Within DFT (LDA), VS₂H (R3m) (lattice parameters set to NbS₂H values) is found to have an incompressibility of 26 GPa.

Sr₃BiO₃Cl₃ (Pnma) was studied in DFT-r2SCAN, where its incompressibility equals 35 GPa.

pyrite-type osmium diselenide was studied in r2SCAN+rVV10, where its incompressibility equals 178 GPa.

Ta₅Mo₄ (P3̄m1) was studied in DFT-r2SCAN, where its incompressibility equals 233 GPa.

Nb3Pt4 (I4/mmm) was studied in DFT-PBEsol, where its incompressibility equals 246 GPa.

Within DFT-r2SCAN, Pt₉Al₂Sb (P4/mmm) is found to have an incompressibility of 234 GPa.

FeRhAl₂ (P4/mmm) was studied in DFT-r2SCAN, where its incompressibility equals 164 GPa.

Within DFT-r2SCAN, MgTaCoRu (F4̄3m) is found to have an incompressibility of 178 GPa.

cobalt triphosphide (CoP₃) (Im3̄) was studied in PBE+D3, where its incompressibility equals 163 GPa. When it is measured, the bulk modulus is 152 GPa (skutterudite).

Within DFT-r2SCAN, Y₃ZrN₄ (Cmmm) is found to have an incompressibility of 193 GPa.

GdVO₃ (Pc) was studied in r2SCAN+U, where its incompressibility equals 132 GPa.

Within PET-OMat-S (machine-learned potential), Ti₆FeCo₃Zn₂ (I4mm) is found to have an incompressibility of 139 GPa.